{"formula": "C49 ZrSi₂(010)/tetragonal Nb₅Si₃(110), lattice match 2", "xc": "r2SCAN+rVV10", "interfacial work of separation [J m-2]": 4.13, "d_min (film–substrate) [Å]": 2.45, "Φ(film) − Φ(substrate) [eV]": 1.38}